DFT results

A (11-1)-oriented surface of ordered Hf0.5Zr0.5O2 (P21/c) was studied in r2SCAN, where its E_vac − E_VBM (semilocal DFT) equals 7.67 eV and its E_vac − E_CBM (semilocal DFT) equals 3.40 eV.